Calculated properties

Q: What does r2SCAN+rVV10 with HSE06 band edges give for I on As's site in Ca8AsP3I4 [R-3m] (in the growth that favours it most) (remark: further charges may be stable)?
A: The formation energy (E_F = E_g/2) is -0.51 eV.

Q: What does r2SCAN+rVV10 give for I-42d MgGeAs2(001) on Pm-3m BaSnO3(100)?
A: The separation work is 2.09 J/m^2, the closest atomic contact across the interface is 2.05 Å and the interface dipole Δ is 1.28 eV.

Task: estimate the r²SCAN result for orthorhombic Y2GaSn [Amm2, No. 38].
Answer: imaginary part of the dielectric constant due to interband transitions at 0.5 eV 27, imaginary part of the dielectric constant due to interband transitions at 0.75 eV 23, imaginary part of the dielectric constant due to interband transitions at 1 eV 16, imaginary part of the dielectric constant due to interband transitions at 1.25 eV 12, imaginary part of the dielectric constant due to interband transitions at 1.5 eV 13 and imaginary part of the dielectric constant due to interband transitions at 2 eV 13

Task: estimate the the study of adsorption in HSE06 (starting from r2SCAN's structures) result for the (10-11) surface of Ca2Ag12Al5 [R-3m].
Answer: sulfur adsorption energy calculated with the HSE06 hybrid functional -2.053 eV

Task: estimate the r²SCAN result for ZrPo [P63/mmc].
Answer: B_0 86 GPa

Task: estimate the r2SCAN+U+rVV10 result for orthorhombic Mo2O5 [Pmmn, No. 59].
Answer: Mo rms displacement from equilibrium along a, ⟨u_a²⟩^(1/2), at 298 K 0.058 Å, √⟨u_b²⟩ of Mo at 298 K 0.058 Å, √⟨u_c²⟩ of Mo at 298 K 0.069 Å, O rms displacement from equilibrium along a, ⟨u_a²⟩^(1/2), at 298 K 0.095 Å, √⟨u_b²⟩ of O at 298 K 0.087 Å and √⟨u_c²⟩ of O at 298 K 0.092 Å

Task: estimate the r2SCAN+U result for monoclinic Li8Mn3Ge4O15 [Cm, No. 8].
Answer: magnetisation with non-collinear order allowed 0.00 T and net magnetic moment per magnetic atom with unconstrained spin directions 0.00 μ_B

Task: estimate the r²SCAN result for orthorhombic Ta2NbC3 [Immm, No. 71].
Answer: B_0 330 GPa

Q: What does Boltzmann equation in r2SCAN+rVV10 give for orthorhombic TlAgMn3Te4 [Ima2, No. 46] (temperature: 300) (remark: without scattering by spins)?
A: The average κ_lat (r2SCAN+vdW, 300 K) is 0.30 W m-1 K-1, the κ_lat along the lowest-conductivity axis (T = 300 K, BTE, r²SCAN) is 0.18 W m-1 K-1 and the max/min LTC anisotropy at 300 K (DFT-r2SCAN + BTE) is 2.08.

Q: What does r²SCAN give for monoclinic Li4GdBiO6 [C2, No. 5]?
A: The mean Li Bader volume is 3.3 Å3, the mean Gd Bader volume is 14.3 Å3, the mean Bi Bader volume is 12.3 Å3 and the mean O Bader volume is 16.1 Å3.

Task: estimate the r²SCAN result for Pb replacing Nb in cubic NbO [Pm-3m, No. 221] (1-in-12 replacement).
Answer: DOS within ~0.4 eV of E_F 0.351 states/eV per atom

Task: estimate the r²SCAN result for orthorhombic Pd2Cu2Zn7 [Imm2, No. 44].
Answer: N(E_F) 0.28 per eV per atom

Task: estimate the HSE06 result for K2NaAlP2 [Ibam].
Answer: theoretical min. direct gap 2.74 eV and theoretical band gap with SOC 2.45 eV

Task: estimate the r2SCAN+rVV10 result for monoclinic C10H10Br2O2 [Cc, No. 9].
Answer: G 4.6 GPa, elastic modulus 12.3 GPa, negative ratio of transverse to axial strain 0.33, theoretical density 2.07 g/cm^3, bulk modulus (K) 11.1 GPa and universal anisotropy 3.1

Q: What does PBEsol give for Y substituting for Ca in SrCaPI [R3m] (1 in 7) (remark: doubtful)?
A: The net μ_spin per cell is 0.073 μ_B and the maximum atom-resolved spin moment is 0.007 μ_B.

Q: What does r²SCAN give for orthorhombic Ca3Ag9Ga2 [Immm, No. 71]?
A: The heat of formation is -0.20 eV atom⁻¹.

Task: estimate the r2SCAN+rVV10 result for triclinic C15H13ClN2S [P-1, No. 2].
Answer: splitting of the top two valence bands 0.05 eV

Q: What does r2SCAN+rVV10 give for ottemannite Sn2S3 [Pnma]?
A: The percent expansion of the a axis for 1% volume expansion is 0.48, the Δb/b (%) per 1% ΔV/V is 0.04 and the Δc/c (%) per 1% ΔV/V is 0.49.

Task: estimate the r2SCAN+rVV10 result for cubic AlAs(110) on orthorhombic CdP2(100).
Answer: separation work 0.49 J/m^2, closest atomic contact across the interface 2.43 Å and interface dipole Δ 0.47 eV

Task: estimate the r2SCAN+U result for a random alloy of Ni1.5Mg0.5GeO4 [Fd-3m].
Answer: heat of formation -1.86 eV atom⁻¹

Q: What does r2SCAN with HSE06 band edges give for Cl replacing O in tetragonal Ge3O4 [P4_2/mbc, No. 135] (at (0.33, 0.83, 0.25), Wyckoff 8g, synthesis conditions most conducive to this defect)?
A: The E_form at the VBM (q = 0) is 2.91 eV and the E_form at the VBM (q = -1) is 5.40 eV.

Task: estimate the HSE06 result for monoclinic Sr3CaHf4O12 [Pm, No. 6].
Answer: theoretical min. direct gap 5.91 eV and theoretical band gap with SOC 5.81 eV

Q: What does r2SCAN+rVV10 give for orthorhombic Ac3As2Se [Immm, No. 71]?
A: The number of electrons in occupied 6d states per Ac atom is 2.0, the number of electrons in occupied 5f states per Ac atom is 0.4, the band center ε_5f − E_F of occupied Ac states is -3.33 eV, the number of electrons in occupied 4s states per As atom is 1.5, the band center ε_4s − E_F of occupied As states is -10.48 eV and the number of electrons in occupied 4p states per As atom is 3.8.

Q: What does r2SCAN+rVV10 give for Y3Se2S2 [C2/m]?
A: The B_0 is 56 GPa.